First-principles data

formula & symmetry & case & functional & remark & result & observed \\
\hline
LiSnF$_{5}$ & C2/c & - & DFT-r2SCAN & - & computed bandgap 5.78 eV & - \\
MnNb$_{4}$S$_{8}$ & P6$_{3}$/mmc & (0001) slab, top layer half a layer of Mn, then 4 S & DFT-r2SCAN & - & perpendicular relaxation of the outermost manganese atoms away from the slab's central plane -0.33 Å & - \\
Rh$_{2}$PtAl & P4/mmm & - & DFT-r2SCAN & - & atomic volume 14.0 Å3/atom & - \\
wurtz-stannite Cu$_{2}$MgSiS$_{4}$ & - & - & DFT-r2SCAN & - & frequency of the most intense IR-active phonon 516 cm⁻¹; intensity of the strongest infrared line 545 km/mol; combined IR intensity of all vibrational modes 2485 km/mol; highest polar longitudinal optical phonon frequency 547 cm⁻¹ & - \\
InSiTe & R$\bar{3}$m & silicon vacancy & DFT-HSE06 & further charges may be stable & (2-/-) double acceptor level above the valence band 0.33 eV; (2-/-) double acceptor level below the conduction band 0.58 eV & - \\
Y2SnTe & P4/mmm & - & r2SCAN+rVV10 & - & ħω_p (intraband, unscreened) 2.72 eV; lowest plasmon frequency 14.58 eV; α$_{s}$ (opaque sample) 58 %; VLT (10 nm film) 41 %; hyperbolic bandwidth 0.00 eV; mean interband ε″ (800–2500 nm) 19 & - \\
TiMnB$_{4}$ & P6/mmm & - & DFT-r2SCAN & - & ε″ (interband, 3 eV) 12; ε″ (interband, 5 eV) 8.5 & - \\
MgSb$_{3}$ & Cmcm & - & r2SCAN+rVV10 & - & resistivity–mean free path product along the worst axis 33.4 ×10⁻¹⁶ Ω m² & - \\
Cr2ZnN & R3m & - & DFT-r2SCAN & - & magnitude of e²qQ/h at the N site 0.291 MHz; highest-frequency N NQR line 0.269 MHz & - \\
Gd3Pt2Tl3 & P-62m & - & DFT-r2SCAN & - & 6s-projected electron count per Tl site in the occupied bands 1.3; DOS-weighted average of E − E$_{F}$ over occupied Tl 6s states -6.68 eV; 6p-projected electron count per Tl site in the occupied bands 2.0; DOS-weighted average of E − E$_{F}$ over occupied Tl 6p states -2.36 eV & - \\
cubic GaAs & - & complex formed by carbon at the arsenic position and a gallium vacancy & DFT-r2SCAN & C_As–v_Ga can rearrange into a lower defect; v_Ga can rearrange into a lower defect & E$_{b}$ for C$_{\mathrm{As}}$ (q = -1) + V$_{\mathrm{Ga}}$ (q = -1) → (C$_{\mathrm{As}}$–V$_{\mathrm{Ga}}$) (q = -2) (positive = bound) -0.35 eV; E$_{b}$ for C$_{\mathrm{As}}$ (q = -1) + V$_{\mathrm{Ga}}$ (q = -2) → (C$_{\mathrm{As}}$–V$_{\mathrm{Ga}}$) (q = -3) (positive = bound) -0.49 eV & - \\
TlTaF8 & Amm2 & - & G0W0+BSE & - & electron–hole binding energy of the lowest direct excitonic state 1.163 eV; 589 nm reflectivity 7.041 %; RI at 589 nm 1.722 & - \\
Ni$_{3}$FeAl$_{4}$ & P4/mmm & - & PBEsol+SOC & - & density of states within about 0.2 eV of the Fermi energy 0.601 states/eV per atom & - \\
Ca$_{2}$Bi$_{2}$O$_{5}$ & P$\bar{1}$ & negative charge carriers (e⁻) & r2SCAN with spin–orbit coupling & - & Seebeck coefficient at 900 K and a carrier concentration of 1e+18 cm⁻³ -695 μV/K; Seebeck coefficient at 900 K and a carrier concentration of 1e+19 cm⁻³ -497 μV/K; Seebeck coefficient at 900 K and a carrier concentration of 1e+20 cm⁻³ -297 μV/K; Seebeck coefficient at 900 K and a carrier concentration of 1e+21 cm⁻³ -94 μV/K & - \\
LaBi$_{5}$O$_{9}$ & Cm & hole carriers & r2SCAN with spin–orbit coupling & - & Seebeck coefficient at 300 K and a carrier concentration of 1e+18 cm⁻³ 699 μV/K; Seebeck coefficient at 300 K and a carrier concentration of 1e+19 cm⁻³ 501 μV/K; Seebeck coefficient at 300 K and a carrier concentration of 1e+20 cm⁻³ 300 μV/K; Seebeck coefficient at 300 K and a carrier concentration of 1e+21 cm⁻³ 84 μV/K & - \\
ZnF$_{2}$ & Pbcn & - & DFT-r2SCAN & - & maximum phonon frequency 512 cm⁻¹; mean phonon frequency 258 cm⁻¹; T$_{D}$ derived from the average phonon frequency 495 K; width of the largest phonon bandgap 0 cm⁻¹; ZPE 48.0 meV atom⁻¹; specific heat c$_{v}$ at 298 K 0.626 J/g·K & ZnF2 (rutile, P42/mnm): Debye temperature 416.7 K (296 K, from elastic constants, from Hill average sound velocities at room temperature, ultrasonic pulse) \\